Computed values

Task: estimate the r2SCAN result for Li4SbS4 [#63].
Answer: energy above hull 86 meV/atom, cohesive energy 3.33 eV/atom, density 2.53 g/cm³ and formation energy with spin-orbit coupling -1.034 eV/atom

As measured, BaGeF6 (R-3m) has a density of 4.56 g/cm³.
Q: What does r2SCAN give for BaGeF6 [R-3m]?
A: The energy above hull is 63 meV/atom, the cohesive energy is 4.71 eV/atom and the density is 4.74 g/cm³.

Task: estimate the r2SCAN result for Li3Ag3CuF8 [#12].
Answer: energy above hull 42 meV/atom, cohesive energy 3.68 eV/atom and density 5.24 g/cm³

Task: estimate the r2SCAN result for ordered Na0.5Li0.5F [#166].
Answer: energy above hull 42 meV/atom, cohesive energy 4.12 eV/atom and density 2.82 g/cm³

Q: What does r2SCAN+U give for CaMnGe2O6 [C2/c]?
A: The energy above hull is 0.0 meV/atom and the density is 4.50 g/cm³.

Task: estimate the r2SCAN+rVV10 result for Ra3Ti2S7 [#139].
Answer: energy above hull 42 meV/atom, cohesive energy 5.03 eV/atom, density 5.55 g/cm³ and formation energy with spin-orbit coupling -1.997 eV/atom

Q: What does r2SCAN give for AgSn2(PO4)3 [#148]?
A: The energy above hull is 0.0 meV/atom, the cohesive energy is 5.05 eV/atom, the density is 4.41 g/cm³ and the formation energy with spin-orbit coupling is -2.068 eV/atom.

Task: estimate the r2SCAN+rVV10 result for C14H13NO6Zn [#2].
Answer: energy above hull 145 meV/atom, cohesive energy 5.08 eV/atom and density 1.82 g/cm³

Task: estimate the r2SCAN result for Y5Tc2O12 [C2/m].
Answer: energy above hull 0.0 meV/atom, cohesive energy 6.71 eV/atom and density 5.58 g/cm³

Task: estimate the r2SCAN+rVV10 result for RbKNaCl3 [#11].
Answer: energy above hull 30 meV/atom, cohesive energy 3.35 eV/atom and density 2.40 g/cm³

Q: What does r2SCAN+rVV10 give for RbHS3 [#4]?
A: The energy above hull is 36 meV/atom, the cohesive energy is 3.01 eV/atom and the density is 2.51 g/cm³.

Task: estimate the r2SCAN+rVV10 result for Ba3MnU2S9 [#164].
Answer: energy above hull 0.0 meV/atom, cohesive energy 5.26 eV/atom, density 5.25 g/cm³ and formation energy with spin-orbit coupling -1.945 eV/atom

Task: estimate the r2SCAN+rVV10 result for C6H8K2O8 [#14].
Answer: energy above hull 140 meV/atom, cohesive energy 4.72 eV/atom and density 2.12 g/cm³

Task: estimate the r2SCAN result for RbPu2O7 [Imma].
Answer: energy above hull 118 meV/atom, cohesive energy 5.12 eV/atom, density 6.71 g/cm³ and formation energy with spin-orbit coupling -2.484 eV/atom

Task: estimate the r2SCAN result for La4Zr3O12 [P1].
Answer: energy above hull 65 meV/atom, cohesive energy 7.24 eV/atom and density 6.07 g/cm³

Q: What does r2SCAN+rVV10 give for C20H30Se [#5]?
A: The energy above hull is 139 meV/atom, the cohesive energy is 4.50 eV/atom and the density is 1.35 g/cm³.

Task: estimate the r2SCAN+U result for CaPu(BO3)2 [R-3].
Answer: energy above hull 51 meV/atom and density 5.45 g/cm³

Q: What does r2SCAN give for AgRhSnS4 [#74]?
A: The energy above hull is 0.0 meV/atom, the cohesive energy is 3.89 eV/atom, the density is 5.35 g/cm³ and the formation energy with spin-orbit coupling is -0.542 eV/atom.

Q: What does r2SCAN+rVV10 give for Rb2LiEuBr6 [#225]?
A: The energy above hull is 38 meV/atom, the cohesive energy is 3.35 eV/atom and the density is 4.10 g/cm³.

Q: What does r2SCAN give for Li4CuO3 [#9]?
A: The energy above hull is 75 meV/atom, the cohesive energy is 3.98 eV/atom and the density is 2.98 g/cm³.

Q: What does r2SCAN+rVV10 give for C18H20N2NiO4 [P-1]?
A: The energy above hull is 212 meV/atom, the cohesive energy is 4.88 eV/atom and the density is 1.66 g/cm³.

Task: estimate the r2SCAN+U result for Ba2MnO4 [#62].
Answer: energy above hull 89 meV/atom and density 5.61 g/cm³

Q: What does r2SCAN+rVV10 give for Tl2CaCl4 [Pbca]?
A: The energy above hull is 42 meV/atom, the cohesive energy is 3.61 eV/atom, the density is 4.49 g/cm³ and the formation energy with spin-orbit coupling is -1.817 eV/atom.

Q: What does r2SCAN+rVV10 give for Ca2SbAt [#166]?
A: The energy above hull is 6 meV/atom, the density is 4.83 g/cm³ and the formation energy with spin-orbit coupling is -1.324 eV/atom.